DFT results

The (112) surface of pseudowollastonite (calcium metasilicate) in C2/c was studied in r²SCAN+rVV10, where its surface ionization energy equals 6.27 eV.
Within DFT-r2SCAN, the (11-20) surface of MgZnO2 in P3m1 is found to have a surface ionization energy of 5.83 eV.
Within DFT-r2SCAN, orthorhombic BaZn2As2(100) surface (terminated by half a layer of Ba, with As, Zn, Zn, As, As, Zn, Zn, As, 2 Ba and As beneath, from the bulk band edges) is found to have a surface ionization energy of 2.59 eV.
Within HISS+SOC, the (100) surface of AgBiF4 in I41md (11.5 Å film) is found to have a surface ionization energy of 7.52 eV.